First-principles data

* RbBiZnTe3 (P21/m): r2SCAN+rVV10 ΔE_hull 16 meV atom⁻¹, energy of cohesion 2.74 eV/atom, density 5.65 g cm⁻³, formation energy per atom including spin-orbit coupling -0.602 eV/atom
* tetragonal Ti3Pd4Sb4 (I-42m, #121): r2SCAN with spin–orbit coupling (remark: The undoped crystal's own electrons and holes change the coefficient by 10 μV/K or more up to 10¹⁸ per cm³ at 600 K and up to 10¹⁹ at 900 K, and the second set's often at heavier doping and lower temperature too. Those values hang on the gap, and on giving electrons and holes the same relaxation time) intrinsic electrical conductivity divided by the relaxation time at 600 K 0.013 ×10¹⁸ per Ω m s, intrinsic electrical conductivity divided by the relaxation time at 900 K 0.24 ×10¹⁸ per Ω m s
* hexagonal NaCaYH6 (P-6, #174): r2SCAN shifted to the HSE06 gap static index of refraction (electronic only) 1.97, optical permittivity ε_opt 3.88, optical constant n at 589 nm 2.04, static electronic birefringence 0.010, birefringence at a wavelength of 589 nm 0.003, Vd 19
* monoclinic Sr4LaMn5O13 (P2/m, #10): r2SCAN+U computed VBM–CBM gap 1.29 eV
* CoPt3 (Cmmm), double counting: fixed, bands: pbesol, kelvin: 600: PBEsol+DMFT at 600 K with a fixed double counting, paramagnetic, with an assumed rate for phonons (remark: with mostly assumed scattering) DMFT resistivity in the paramagnetic state at 600 K 26 μΩ cm, Seebeck coefficient S of the paramagnetic phase at T = 600 K from DMFT -4 μV/K
* vertical MoSSe/MoxW1−xSe2 (x = 0.25) heterostructure of monolayers: HSE06 with r2SCAN's spin-orbit shift computed Eg(bottom layer) 1.74 eV, computed Eg(top layer) 1.94 eV
* triclinic Ca5(AsO4)3F apatite: r²SCAN 2p-projected electron count per F site in the occupied bands 5.8, F 2p-band center vs. VBM (occupied states) -2.26 eV
* BaMoO3(SeO3) (P21/c), La on Ba's site: r2SCAN with HSE06 band edges (remark: further charges may be stable) zero-phonon energy for hole capture at a centre of charge 0 3.33 eV, relaxation energy for hole capture in charge state 0 0.89 eV, mean phonon energy of the q → q + 1 hole-capture transition with q = 0 73 meV, classical barrier ΔEb for non-radiative hole capture in the 0 charge state 1.67 eV, photoluminescence peak energy for radiative recombination of a valence-band hole with the defect in charge state 0 2.44 eV, PL FWHM (300 K, hole capture, initial charge 0) 0.64 eV
* WN (0001)/PdF4 (100): r2SCAN+rVV10 (remark: this method failed a lab check: work of separation) work of separation per unit area 5.75 J m⁻²
* monoclinic Sr3CeTh2N6 (C2/m, #12): r²SCAN ΔE_hull 3 meV atom⁻¹, energy of cohesion 5.65 eV/atom, density 7.35 g cm⁻³, formation energy per atom including spin-orbit coupling -1.491 eV/atom
* cubic PtIn2 (Fm-3m, #225), [110], [001] shear strain component = +3%: N12 lowest zone-centre optic mode frequency (negative when imaginary) 130.2 cm^-1
* trigonal Pt3Ag2Au (P-3m1, #164): r²SCAN unscreened Drude plasma frequency ħω_p 6.91 eV, minimum principal-axis bare plasma energy ħω_p,min 5.12 eV, lowest plasmon excitation energy 23.72 eV, plasmonic figure of merit −ε′/ε″ at 633 nm 0.57, total solar absorptance of an opaque surface 31 %, daylight transmittance of a 10 nm film 28 %